DFT (r2SCAN) predicts that Na2BeGeSe3S (space group P1) has a calculated bandgap energy of 2.59 eV.
DFT (r2SCAN) predicts that LiSrIn (space group Imma) has a principal EFG component Vzz at the Li site of 0.16 ×10²¹ V/m², a quadrupole asymmetry parameter for lithium of 0.03, a Li quadrupolar coupling magnitude of 0.159 MHz, a highest Li NQR frequency of 0.080 MHz, a principal EFG component Vzz at the Sr site of 1.80 ×10²¹ V/m² and a quadrupole asymmetry parameter for strontium of 0.50.
r2SCAN+rVV10 with HSE06 band edges gives Te on Sb's site in Mg3Sb2 (space group P-3m1) (in the growth that favours it most) a defect formation energy at the valence band maximum (q = +1) of -0.16 eV and a defect formation energy at the valence band maximum (q = 0) of 0.46 eV.
DFT (r2SCAN) gives Na2ZnSi3O8 (space group P21) (remark: signs depend on the cell's orientation) a linear EO (Pockels) coefficient r63 of 0.10 pm/V and a linear EO (Pockels) coefficient r43 of -0.06 pm/V.
r2SCAN + spin-orbit coupling gives NaLi2PaS4 (space group P2/m) a spin-orbit-induced spin splitting in the valence band of 0.00 meV, a valence-band spin-splitting coefficient α of 0.00 eV Å, a CB spin splitting of 0.00 meV and a SOC-induced spin-splitting parameter α (conduction band) of 0.00 eV Å.
DFT (r2SCAN) gives the Ag2MgGeS4(110) surface (space group I-4) (terminated by half a plane of AgMg, with S beneath) an outward displacement of the outermost Ag atoms relative to the slab centre of -0.71 Å and an outward displacement of the outermost Mg atoms relative to the slab centre of -1.46 Å.
r2SCAN+U gives SrAmHfTiO6 (space group F-43m) a site-projected magnetic moment of Am of 6.44 μB and a site-projected magnetic moment of Ti of 0.12 μB.
hybrid DFT (HSE06) predicts that AgMn3Cl8 (space group C2/m) has a calculated bandgap energy of 0.26 eV.
hybrid DFT (HSE06) gives orthorhombic Ag3Sn ((100) plane strained biaxially by -1%) a N(E) within ~0.2 eV of EF of 0.213 states/eV per atom, a strain energy Es of 1.784 meV/atom and a direction-averaged in-plane stress σip (positive for tension) of -1.487 GPa.
r2SCAN+rVV10 gives the neutral H interstitial in Cu9ZnGa2 (space group P4/mmm) (supercell size: 48 atoms) a N(E) within ~0.4 eV of EF of 0.265 states/eV per atom.
r2SCAN+rVV10 gives PaOI3 (space group C2/m) a calculated minimum direct band gap of 1.14 eV.
HSE06+BSE gives RbScPH (space group P63mc) a binding energy Eb of the lowest-energy direct exciton of 0.822 eV and an optical gap (lowest bright exciton) of 2.149 eV.
hybrid DFT (HSE06) predicts that LiCm(CO3)2 (space group C2/c) has a calculated minimum direct band gap of 6.70 eV and a calculated Eg (with SOC) of 5.88 eV.
r2SCAN+rVV10 gives Zn3AsIBr2 (space group Pm) an electron DOS mass mde of 0.23 m_e, an effective density of states for electrons at T = 300 K of 2.9e+18 cm^-3, an energy distance from the lowest conduction band to the next of 0.63 eV, a hole mass of 0.42 m_e, a valence band DOS mass of 0.84 m_e and an effective density of states in the valence band at 300 K of 1.9e+19 cm^-3.
DFT (LDA) gives Y2CuAs2 (space group P63/mmc) (remark: doubtful) a N(E) within ~0.2 eV of EF of 0.349 states/eV per atom.
r2SCAN+rVV10 predicts that RbCu2TaTe4 (space group Ama2) has an electron DOS mass mde of 3.6 m_e, an effective density of states for electrons at T = 300 K of 1.7e+20 cm^-3, an energy distance from the lowest conduction band to the next of 0.00 eV, a hole mass of 0.74 m_e, a valence band DOS mass of 1.3 m_e and an effective density of states in the valence band at 300 K of 3.8e+19 cm^-3.
hybrid DFT (HSE06) predicts that 2H-ScCuO2 (space group P63/mmc) (+1.5% shear strain between [11-20] and [1-100]) has a mean nearest-neighbour distance of 1.906 Å, a shortest O–neighbor distance in the first coordination shell of 1.837 Å and a d_max from O to its first coordination shell of 1.837 Å.
DFT (PBEsol) predicts that the neutral O interstitial in ordered Sc0.25Al0.75N (space group Amm2) (64 atoms per supercell, pure elements as reference) (remark: doubtful: the cell isn't fully relaxed) has a formation energy of -0.09 eV.
r2SCAN + spin-orbit coupling predicts that SrMgSn2Cl8 (space group P2/m) has a spin-orbit-induced spin splitting in the valence band of 0.00 meV, a valence-band spin-splitting coefficient α of 0.00 eV Å, a CB spin splitting of 0.00 meV and a SOC-induced spin-splitting parameter α (conduction band) of 0.00 eV Å.
DFT (r2SCAN) gives Ge2B2O5 (space group P1) a max. EO coefficient rij of 2.28 pm/V, a largest product of the cubed refractive index and the Pockels coefficient of 15.9 pm/V and a maximum electro-optic figure of merit n³r/ε (ε along the field) of 1.36 pm/V.
PET-OMAD-S (machine-learned potential) predicts that Cs2Te5 (space group C2/m) (lattice parameters set to Rb2Te5 values) has a lowest zone-centre optic mode frequency (negative when imaginary) of 52.25 cm⁻¹.
r2SCAN+rVV10 gives SrCl2·6H2O (space group P321) a largest phonon frequency in the Brillouin zone of 3679 cm⁻¹, a highest zone-centre LO frequency of 3679 cm⁻¹, an average phonon frequency of 1063 cm⁻¹, a Debye temp. (from avg. phonon frequency) of 2040 K, a largest phonon band gap of 1830 cm⁻¹ and a zero-point vibrational energy of 197.7 meV/atom.
hybrid DFT (HSE06) gives NiMn2Se5 (space group Cmcm) a calculated bandgap energy of 0.00 eV.
DFT (PBEsol) predicts that Mo on the Al site (next to 3 C) in Al6C3N2 (space group R-3m) (1 out of 18) (remark: doubtful: the moment doesn't fit the electron count, so bands are partly filled on this k-mesh) has a net spin magnetization integrated over the cell of 1.88 μB and a maximum local spin moment of 1.008 μB.